Compound & Symmetry & Method & Electronic heat capacity coefficient γ [mJ/(mol K²)] \\
\hline
ordered Hf$_{1.5}$Ti$_{0.5}$CS & No. 187 & PBEsol+DMFT & 1.836 \\